Simulation summary

film of ZnAl2O4(110) on InP(110) / r2SCAN+rVV10 with HSE06 band edges / VBO (ZnAl2O4 − InP): -2.98 eV / CBO (ZnAl2O4 − InP): 1.67 eV
film of CuGaTe2(110) on AgInSe2(110) / r2SCAN+rVV10 with dielectric-dependent hybrid r2SCAN band edges (remark: not checked against measurements) / VBO (CuGaTe2 − AgInSe2): 0.88 eV / CBO (CuGaTe2 − AgInSe2): 0.96 eV
I-42m Ag2ZnSnS4(001) on I4/mmm SrO2(001) / r2SCAN+rVV10 with HSE06 band edges / VBO (Ag2ZnSnS4 − SrO2): 0.776 eV / CBO (Ag2ZnSnS4 − SrO2): -2.60 eV
film of CdCN2(11-20) on Na2S(110) / r2SCAN+rVV10 with HSE06 band edges / VBO (CdCN2 − Na2S): 0.17 eV / CBO (CdCN2 − Na2S): 0.19 eV
Pnma YCrO3(110) on R-3c Al2O3(01-12) / r2SCAN+rVV10 with HSE06 band edges / VBO (YCrO3 − Al2O3): 0.865 eV / CBO (YCrO3 − Al2O3): -2.90 eV
film of monoclinic Al2O3(100) on AlP(110) / r2SCAN+rVV10 with HSE06 band edges / VBO (Al2O3 − AlP): -2.69 eV / CBO (Al2O3 − AlP): 1.69 eV
film of BaF2(111) on MgCl2(0001) / r2SCAN+rVV10 with HSE06 band edges / VBO (BaF2 − MgCl2): -0.210 eV / CBO (BaF2 − MgCl2): 1.62 eV
film of AlAs(100) on La4Ti3O12(10-14) / r2SCAN+rVV10 with HSE06 band edges / VBO (AlAs − La4Ti3O12): 3.33 eV / CBO (AlAs − La4Ti3O12): 0.81 eV
film of AlInN2(010) [wurtzite (10-10)] on CaO2(001) / r2SCAN+rVV10 with HSE06 band edges / VBO (AlInN2 − CaO2): 1.29 eV / CBO (AlInN2 − CaO2): -1.31 eV
film of BeS(100) on BAs(100), coincidence cell 3 / r2SCAN+rVV10 with HSE06 band edges (remark: this method missed its lab check) / VBO (BeS − BAs): -1.73 eV / CBO (BeS − BAs): 0.59 eV
film of hexagonal GaN(11-20) on MgIn2S4(100) / r2SCAN+rVV10 with HSE06 band edges / VBO (GaN − MgIn2S4): -0.42 eV / CBO (GaN − MgIn2S4): 0.05 eV
film of cubic CdS(110) on ZnSnP2(110) / r2SCAN+rVV10 with dielectric-dependent hybrid r2SCAN band edges (remark: not checked against measurements) / VBO (CdS − ZnSnP2): -1.29 eV / CBO (CdS − ZnSnP2): -0.47 eV